| compound | symmetry | method | result |
|---|---|---|---|
| Sn<sub>2</sub>CTe<sub>6</sub> | C222 | PBE | unit cell volume (18 atoms) 807.7 Å³ |
| Ni<sub>3</sub>AuS | Pm-3m | r2SCAN+rVV10 | conventional cell volume (Z = 1) 68.37 Å³; volume per atom 13.67 Å³ |
| MgZn2O3 | Immm | PBEsol | unit cell volume 115.4 Å³; number of atoms in the cell 12 |
| AlP<sub>3</sub>N<sub>4</sub> | Imm2 | PBE+D3(BJ) | conventional cell volume 160.7 Å³; number of formula units Z 2 |
| Rb<sub>4</sub>AuI<sub>2</sub>Cl | P2/m | SevenNet-l3i5+D3(BJ) (machine-learned potential) | unit cell volume 348.7 Å³; number of atoms in the cell 8 |
| YBiO<sub>3</sub> | R3c | HSE06 | cell volume V (hexagonal axes) 483.3 Å³; number of formula units Z 6; volume per atom 16.11 Å³ |
| NbPd3Te3 | Pmmn | r2SCAN+rVV10 | conventional cell volume 325.6 Å³; number of formula units Z 2 |
| mercury monochloride (HgCl) | I4/mmm | r2SCAN+D3(BJ) | unit cell volume (8 atoms) 217.9 Å³ |
| Ag<sub>3</sub>Pt<sub>2</sub>Cu<sub>3</sub> | C2/m | PBEsol | unit cell volume (Z = 2) 231.2 Å³ |
| Ba<sub>3</sub>GaO | Pm-3m | r2SCAN | volume of the unit cell (5 atoms) 160.0 Å³ |
| Th2PbC | P63/mmc | r2SCAN | unit cell volume 205.3 Å³; number of formula units Z 2; volume per atom 25.66 Å³ |
| SrPbZrTiO6 | I-4 | r2SCAN | unit-cell volume 260.5 Å³; number of formula units Z 2 |
| Ba<sub>2</sub>CoNaN | P4/mmm | HSE06 | volume of the conventional unit cell (5 atoms) 125.1 Å³; volume per atom 25.02 Å³ |
| WNbSi<sub>4</sub> | P4/nmm | r2SCAN+SOC | conventional cell volume (Z = 2) 167.8 Å³; volume per atom 13.98 Å³ |
| GaTeCl | P2<sub>1</sub>/m | r2SCAN+D3(BJ)-ATM+SOC | cell volume V 181.7 Å³; number of formula units Z 2 |
| GdSiTe<sub>3</sub> | R-3 | r2SCAN+rVV10 | volume of the unit cell (hexagonal axes) 1007 Å³; number of atoms in the cell 30 |